| Compound | Symmetry | System | Method | Remark | DFT-RPBE adsorption energy E_ads of O [eV] | E_ads of CO (RPBE) [eV] | RPBE adsorption energy difference ΔE_O − ΔE_CO [eV] |
|---|---|---|---|---|---|---|---|
| NiZn2 | Cmm2 | (001) facet | RPBE | relaxed again to a volume 8% larger than its try's | 0.43 | -1.34 | 1.77 |